DFT results

Within VASP (PBEsol with hybrid band edges), Ga-doped Ge (10^17.5 cm⁻³) grown at 900 °C is found to have a base-10 logarithm of the hole concentration per cm³ of 17.50, a log10 concentration at the solubility limit (at./cm³) of 20.67 and a supersaturation in energy terms of -1.31 eV.

GaSb grown in a hydrogen ambient (10^−3 bar, 700 °C, anion share 0.6) with Zn at a doping level of 10^18.2 cm⁻³ and given a post-growth anneal at 350 °C was studied in VASP (PBEsol with hybrid band edges), where its base-10 logarithm of the hole concentration per cm³ equals 18.55, its log10 of the compensating charge concentration in cm⁻³ equals 15.41, its log10 concentration at the solubility limit (at./cm³) equals 20.36 and its supersaturation in energy terms equals -0.866 eV.

GaP grown in a hydrogen ambient (10^−2 bar, 900 °C, anion share 0.45) with Be at a doping level of 10^17.7 cm⁻³ and given a post-growth anneal at 500 °C was studied in HSE (33% exact exchange) defect energies in mass action, where its base-10 logarithm of the hole concentration per cm³ equals 17.64 and its supersaturation in energy terms equals -0.715 eV.

Within our DFT code (r²SCAN), Mg-doped GaP (10^18.4 cm⁻³) grown at 1000 °C with an anion share of 0.7 is found to have a base-10 logarithm of the hole concentration per cm³ of 18.30 and a supersaturation in energy terms of -0.440 eV.

Na-doped SnS (10^20.2 cm⁻³) grown at 700 °C with an anion share of 1 was studied in our DFT code (r²SCAN), where its base-10 logarithm of the hole concentration per cm³ equals 20.48 and its log10 of the compensating charge concentration in cm⁻³ equals 15.89.

Ga-doped Si (10^19.1 cm⁻³) grown at 950 °C was studied in VASP (PBEsol with hybrid band edges), where its base-10 logarithm of the hole concentration per cm³ equals 19.10 and its log10 of the compensating charge concentration in cm⁻³ equals 13.25.

Within VASP (PBEsol), diamond (C), doped with 10^19 cm⁻³ B, grown at 1300 °C is found to have a base-10 logarithm of the hole concentration per cm³ of 17.73, an acceptor level measured from the valence-band edge of 0.253 eV, a log10 concentration at the solubility limit (at./cm³) of 19.83 and a supersaturation in energy terms of -0.492 eV.

P-doped CdTe (10^18 cm⁻³) grown at 600 °C with an anion share of 0.2 was studied in VASP (PBEsol), where its base-10 logarithm of the hole concentration per cm³ equals 17.86, its log10 concentration at the solubility limit (at./cm³) equals 18.85 and its supersaturation in energy terms equals -0.214 eV.